According to r²SCAN, the Mg-Cu compound MgCu2 (P6_3/mmc, #194) has a d_NN(Cu–Cu) of 2.43 Å and a shortest Mg–Cu distance of 2.87 Å.

At the r²SCAN level, LiNpCu2P2 (lithium neptunium copper phosphide) (P-3m1, #164) shows a shortest Cu–P distance of 2.35 Å, a shortest Li–Cu distance of 2.54 Å and a shortest Np–P distance of 2.91 Å.

At the r²SCAN level, Heusler Ni2ZrGa shows a shortest Ni–Ga distance of 2.63 Å and a shortest Ni–Zr distance of 2.63 Å.

According to r²SCAN, Pr4C2Cl5 (Immm, #71) has a d_NN(C–C) of 1.41 Å, a shortest Pr–C distance of 2.29 Å and a shortest Pr–Cl distance of 2.91 Å.

According to r²SCAN, NiCuSi (nickel copper silicide) (P6_3/mmc, #194) has a shortest Ni–Si distance of 2.29 Å and a d_NN(Cu–Cu) of 2.47 Å.

According to r2SCAN+U+rVV10, KScCrCl6 (potassium scandium chromium chloride) (C2/c, #15) has a shortest Cr–Cl distance of 2.40 Å, a shortest Sc–Cl distance of 2.43 Å and a shortest K–Cl distance of 3.07 Å.

According to r2SCAN+rVV10, BaSe3 (P-421m) has a d_NN(Se–Se) of 2.38 Å and a shortest Ba–Se distance of 3.35 Å.

According to r2SCAN+rVV10, GaGeSe3 (P-31m, #162) has a d_NN(Ge–Ge) of 2.35 Å, a shortest Ge–Se distance of 2.36 Å and a shortest Ga–Se distance of 2.64 Å.

According to r2SCAN+U, CuUF6 (copper uranium fluoride) (P-1, #2) has a shortest Cu–F distance of 1.93 Å and a shortest U–F distance of 2.11 Å.

According to r²SCAN, V5Mo4Pd (P4/mmm) has a shortest V–Mo distance of 2.60 Å and a shortest V–Pd distance of 2.71 Å.

At the r2SCAN+U level, SrMn3(BO3)4 (C2, #5) shows a shortest B–O distance of 1.35 Å, a shortest Mn–O distance of 1.86 Å and a shortest Sr–O distance of 2.46 Å.

At the r2SCAN+rVV10 level, Tl3YSe3 (P21/m) shows a shortest Y–Se distance of 2.84 Å and a shortest Tl–Se distance of 3.00 Å.